First-principles data

| formula | space group | method | result |
|---|---|---|---|
| tetragonal CuAgZnGeS4 | No. 82 | DFT-HSE06 | volume of the conventional unit cell (16 atoms) 324.7 Å³; volume per atom 20.30 Å³ |
| PbZrO3 | P4mm | DFT-PBEsol | volume of the conventional unit cell (Z = 1) 72.11 Å³ |